| Formula | Symmetry | System | Method | Wavenumber of the lowest-lying optical phonon at the Brillouin zone centre (negative if imaginary) [1/cm] |
|---|---|---|---|---|
| Ba₂Hg₃Ga | No. 25 | at the lattice parameters of Ba₂Ag₃Ga | DFT-HSE06 | 46.60 |